Y2AsSe (space group No. 166); DFT-r2SCAN; average volume per atom: 24.4 A^3/atom
TiRhZnAl (space group No. 216); DFT-r2SCAN; Al 3p orbital occupancy per atom: 2.8; centroid of the occupied Al 3p PDOS (E_F = 0): -3.51 eV
La4GaSn3 (space group Pmm2); DFT-HSE06; density of electronic states g(E) within roughly 0.4 eV on either side of the Fermi level: 0.658 states/eV per atom
WMoO6 (space group No. 38), F_O center, 4d (0, 0.25, 0.8), growth limit minimizing the defect's ΔH_f; r²SCAN with HSE06 band edges (remark: further charges may be stable); formation energy (charge +1, Fermi level at VBM): -2.33 eV; formation energy (charge 0, Fermi level at VBM): 0.39 eV
MgPt3Si (space group No. 8); DFT-r2SCAN; Pt 5d orbital occupancy per atom: 9.1; centroid of the occupied Pt 5d PDOS (E_F = 0): -3.64 eV; Si 3p orbital occupancy per atom: 2.9; centroid of the occupied Si 3p PDOS (E_F = 0): -4.95 eV
Ag2TeSe2S (space group Cmc21); DFT-HSE06; calculated E_gap: 1.95 eV
GaIn3N4 (space group No. 44); DFT-HSE06; calculated E_g (direct): 1.248 eV
MnFeGa (space group No. 129); DFT-r2SCAN; shear modulus G: 65 GPa; elastic modulus: 166 GPa
Ca5YSe6 (space group No. 12); r²SCAN+rVV10; formation energy per atom: -2.28 eV/atom
Sr2Zn2As3 (space group C2/m); DFT-HSE06; calculated E_gap: 0.66 eV
SrSnTe2 (space group No. 166); r²SCAN+rVV10; average electron effective mass: 0.29 mₑ
Ti4RhIr (space group No. 12); DFT-r2SCAN; elastic tensor component C44: 94.5 GPa; elastic tensor component C55: 104 GPa; elastic tensor component C66: 113 GPa; elastic tensor component C15: -24.9 GPa; elastic tensor component C25: 3.5 GPa; elastic tensor component C35: 6.5 GPa
TlRuF5 (space group No. 15); DFT-r2SCAN; average QTAIM charge of Tl: 0.94 e; average QTAIM charge of Ru: 2.21 e; average QTAIM charge of F: -0.63 e
eldfellite (NaFeS2O8), Mn_Fe center, 1 out of 4; r²SCAN+rVV10 (remark: not the ground state); net magnetic moment of the simulation cell (spin only): 19 μ_B; maximum local spin moment: 4.088 μ_B
Fe2WO6 (space group No. 60), temp. 600 K; r²SCAN+U; third-order anharmonic force in classically sampled thermal configurations as a percent of the harmonic force: 21; 4ph percentage of the scattering rate of heat-carrying modes: 12; off-diagonal contribution to lattice thermal conductivity in percent: 34
KPb (space group No. 142); DFT-r2SCAN; ρ_calc: 5.10 g/cc; energy above the lowest-energy combination of other phases: -138 meV/atom; energy of cohesion: 2.20 eV/atom
BaPtAuAl5 (space group No. 44); DFT-r2SCAN (remark: metallic, and in good metals electrons carry most of the heat); B/G: 1.47; longitudinal speed of sound: 4.74 km s⁻¹; transverse speed of sound: 2.83 km s⁻¹; mean acoustic wave velocity: 3.13 km s⁻¹; characteristic Debye temperature Θ: 343 K; theoretical minimum κ_L: 0.78 W m-1 K-1
InB5P4As2 (space group P3m1); DFT-HSE06; lowest zone-center optical phonon frequency (negative if imaginary): 32.28 cm-1
C16H16NOP (space group No. 4); r²SCAN+rVV10; O 2p orbital occupancy per atom: 4.2; mean energy of the filled oxygen 2p states measured from the valence band edge: -5.04 eV; N 2p orbital occupancy per atom: 3.1; mean energy of the filled nitrogen 2p states measured from the valence band edge: -5.99 eV
ScAlIrO6 (space group No. 163); DFT-r2SCAN; average volume per atom: 10.7 A^3/atom
ilmenite CdSnO3 (space group R-3), -2% uniaxial strain along [11-20]; DFT-r2SCAN; average volume per atom: 12.9 A^3/atom
CuSbS3 (space group R-3), holes; HSE06 + spin-orbit coupling; (PF/τ)_max (300 K): 26 ×10¹⁰ W/(m K² s); (PF/τ)_max (600 K): 54 ×10¹⁰ W/(m K² s); (PF/τ)_max (900 K): 81 ×10¹⁰ W/(m K² s)
BaTi2Nb2O6 (space group No. 123); DFT-r2SCAN; formation energy per atom: -2.88 eV/atom
Np2AmO6 (space group P-3m1); r²SCAN+U; ω_p: 1.29 eV; rms band velocity at the Fermi level: 1.89 ×10⁵ m/s; ρ_0 × λ: 57.7 ×10⁻¹⁶ Ω m²; min. plasma freq.: 0.46 eV; max. plasma freq.: 1.54 eV; ρ × λ (best axis): 40.5 ×10⁻¹⁶ Ω m²